Simulation summary

PGaSO6 (P312) / PBEsol (remark: without LO-TO splitting) / maximum zone-center phonon frequency (no LO-TO splitting): 682 cm^-1
NpAc2K3S6 (C2/m) / r²SCAN+rVV10 shifted to the HSE06 gap / calculated optical absorption onset relative to Eg: 0.06 eV / optical absorption edge at 10 μm⁻¹ (direct transitions only): 4.32 eV / absorption coefficient at 589 nm from direct transitions: 0.00 per μm / ideal solar cell efficiency for a 0.5 μm thick absorber with direct absorption only: 14.7 %
orthorhombic perovskite NaSbO3 / DD-r²SCANH with spin-orbit coupling / difference between the lowest direct and fundamental band gaps (E_dir − Eg) in DD-r2SCANH: 0.00 eV
CuNi9Sb2 (P4/mmm) / r²SCAN / Sb quadrupolar coupling constant CQ (absolute value): 21.6 MHz / highest ν_NQR(Sb): 6.47 MHz
PuRb2O4 (I4/mmm) / r²SCAN / E_f: -2.46 eV atom⁻¹
ScGeTe (P4/nmm) / r²SCAN / density of states at the Fermi level: 0.48 per eV per atom
MgZnSe2 (P-4m2), electrons / HSE06 + spin-orbit coupling / thermoelectric power (TEP) at 900 K with doping of 1e+18 per cubic centimetre: -413 uV/K / thermoelectric power (TEP) at 900 K with doping of 1e+19 per cubic centimetre: -223 uV/K / thermoelectric power (TEP) at 900 K with doping of 1e+20 per cubic centimetre: -79 uV/K
Bi2ScNaO6 (R3) / PBEsol / E_f: -1.83 eV atom⁻¹
SnBe2SiAs4 (I-4), Li at the Be position, on the 2c site with fractional coordinates (0, 0.5, 0.25) / DD-RSH-CAM / acceptor level (-1/0) above Ev: 0.03 eV / acceptor level (-1/0) below Ec: 1.31 eV
Rb5Ce2Cl12 (C2/m) / r²SCAN+U / ħω_p: 0.05 eV / √⟨v_F²⟩: 0.06 ×10⁵ m/s / minimum unscreened plasma frequency: 0.01 eV / largest principal value of ωp: 0.09 eV / ρλ along the most favorable axis: 507 ×10⁻¹⁶ Ω m² / degree of spin polarization of the current: 100 %
SnAu2Cu2 (P4/mbm) / r²SCAN / Im ε_inter at ħω = 0.5 eV: 105 / Im ε_inter at ħω = 0.75 eV: 85 / Im ε_inter at ħω = 1 eV: 62 / Im ε_inter at ħω = 1.25 eV: 37 / Im ε_inter at ħω = 1.5 eV: 21 / Im ε_inter at ħω = 2 eV: 16
SrGeTeO6 (P312), O vacancy / DD-RSH-CAM (remark: further charges may be stable) / double donor level (+1/+2) above Ev: 3.71 eV / double donor level (+1/+2) below Ec: 3.47 eV / donor level (0/+1) above Ev: 4.00 eV / donor level (0/+1) below Ec: 3.18 eV